## Cu5O4 (Cmmm)
r²SCAN+U results
ΔE vs. competing phases: 87 meV/atom

## rhombohedral Sn5Te4S (R3m)
HSE06+D3 results
remark: with spin-orbit coupling
ΔE vs. competing phases: 32 meV/atom

## tetragonal Zn2AuGaTe4 (I-42m)
r²SCAN+rVV10 results
remark: with spin-orbit coupling
ΔE vs. competing phases: 31 meV/atom